1. Ba2ZrVO6 in I4/mmm: r2SCAN+U vibrational entropy at 50 K 14 J/(mol K), vibrational entropy at 100 K 58 J/(mol K), vibrational entropy at 200 K 150 J/(mol K), vibrational entropy at 298 K 225 J/(mol K), vibrational entropy at 600 K 381 J/(mol K), vibrational entropy at 1000 K 504 J/(mol K)
2. Cs2KAm2Si4O14 in No. 65: r²SCAN energy above the hull (EAH) 2 meV per atom, cohesive energy per atom 5.66 eV per atom, density of states at the Fermi level 0.03 per eV per atom, Sommerfeld constant without mass enhancement 1.8 mJ/(mol K²), density 5.06 g/cm³, formation energy per atom including spin-orbit coupling -2.865 eV per atom
3. Y6Zn2Sn in No. 71: r²SCAN energy above the hull (EAH) 57 meV per atom, cohesive energy per atom 3.82 eV per atom, density of states at the Fermi level 0.65 per eV per atom, Sommerfeld constant without mass enhancement 13.77 mJ/(mol K²), density 5.23 g/cm³, formation energy per atom including spin-orbit coupling -0.383 eV per atom
4. TlHoS2 in No. 166: r2SCAN+rVV10 heat capacity at 50 K and constant volume 40.4 J/(mol K), heat capacity at 100 K and constant volume 67.6 J/(mol K), heat capacity at 200 K and constant volume 88.8 J/(mol K), heat capacity at 298 K and constant volume 94.4 J/(mol K), heat capacity at 600 K and constant volume 98.4 J/(mol K), heat capacity at 1000 K and constant volume 99.2 J/(mol K)
5. Ca2RhN2 in I4/mmm: PBEsol+DMFT linear specific heat coefficient γ 10.125 mJ/(mol K²)
6. SrAcAl3O7 in No. 35: r²SCAN heat capacity at 50 K and constant volume 36 J/(mol K), heat capacity at 100 K and constant volume 90 J/(mol K), heat capacity at 200 K and constant volume 168 J/(mol K), heat capacity at 298 K and constant volume 215 J/(mol K), heat capacity at 600 K and constant volume 270 J/(mol K), heat capacity at 1000 K and constant volume 288 J/(mol K)
7. (N2O)(PF5)7 in P3m1: a learned potential, harmonic, on a structure that the potential relaxed and DFT didn't first phononic band gap edge ratio from a machine-learned interatomic potential (upper/lower, 1 when there is no gap) 1.9, zero-point energy from a machine-learned potential 82.9 meV per atom, harmonic lattice entropy at 298 K from ML force field phonons 1161 J/(mol K)
8. a-Ni0.5B0.35Ta0.15: r²SCAN (remark: a learned potential made the glass) phonon entropy at 300 K 2.83 k_B per atom, ZPE 57.0 meV per atom
9. La3Ni2Si2 in No. 71: r²SCAN energy above the hull (EAH) 48 meV per atom, cohesive energy per atom 4.98 eV per atom, density of states at the Fermi level 0.79 per eV per atom, Sommerfeld constant without mass enhancement 13.02 mJ/(mol K²), density 6.06 g/cm³
10. ScMn4Pd15 in P4/mmm: r²SCAN energy above the hull (EAH) 5 meV per atom, cohesive energy per atom 4.38 eV per atom, density of states at the Fermi level 0.74 per eV per atom, Sommerfeld constant without mass enhancement 34.8 mJ/(mol K²), density 10.28 g/cm³
11. LiHoSn in No. 186: r²SCAN (remark: 4f levels left out) energy above the hull (EAH) 0.0 meV per atom, density of states at the Fermi level 0.18 per eV per atom, Sommerfeld constant without mass enhancement 1.23 mJ/(mol K²), density 7.08 g/cm³, formation energy per atom including spin-orbit coupling -0.743 eV per atom
12. SrCa8Mg4 in No. 139: r²SCAN energy above the hull (EAH) 49 meV per atom, cohesive energy per atom 1.96 eV per atom, density of states at the Fermi level 0.86 per eV per atom, Sommerfeld constant without mass enhancement 26.4 mJ/(mol K²), density 1.73 g/cm³
13. cubic Laves phase LaNi2: r²SCAN energy above the hull (EAH) 25 meV per atom, cohesive energy per atom 4.66 eV per atom, density of states at the Fermi level 0.50 per eV per atom, Sommerfeld constant without mass enhancement 3.54 mJ/(mol K²), density 8.71 g/cm³; vs experimental value: LaNi2 (phase not stated): Sommerfeld coefficient 12.519 mJ/(mol K²) (low-temperature heat capacity)
14. Hf3Zn3N in No. 227: r²SCAN energy above the hull (EAH) 0.0 meV per atom, cohesive energy per atom 4.84 eV per atom, density of states at the Fermi level 0.46 per eV per atom, Sommerfeld constant without mass enhancement 7.63 mJ/(mol K²), density 11.63 g/cm³, formation energy per atom including spin-orbit coupling -0.797 eV per atom
15. TiIrAu in No. 63: r²SCAN energy above the hull (EAH) 77 meV per atom, cohesive energy per atom 5.67 eV per atom, density of states at the Fermi level 0.37 per eV per atom, Sommerfeld constant without mass enhancement 2.64 mJ/(mol K²), density 15.31 g/cm³, formation energy per atom including spin-orbit coupling -0.603 eV per atom
16. HfZr2Pt9 in No. 123: r²SCAN energy above the hull (EAH) 11 meV per atom, cohesive energy per atom 6.86 eV per atom, density of states at the Fermi level 0.08 per eV per atom, Sommerfeld constant without mass enhancement 2.2 mJ/(mol K²), density 18.07 g/cm³, formation energy per atom including spin-orbit coupling -1.090 eV per atom